Calculated properties

When an AgAlSe2(103) (I-42d)/AgInSe2(103) (I-42d) stack is calculated with HSE06 (remark: not checked against measurements), the valence offset (film less substrate) is -0.36 eV and the conduction offset (film less substrate) is 1.06 eV.